DFT results

Task: estimate the r²SCAN+D3(BJ) result for SbGaS3 (R3m, #160).
Answer: unit cell volume (hexagonal axes, 15 atoms) 319.6 Å³

Q: What does PET-MAD-S 1.6 (machine-learned potential) give for SrPtSb (P-6m2, #187)?
A: The unit cell volume is 80.78 Å³ and the number of formula units Z is 1.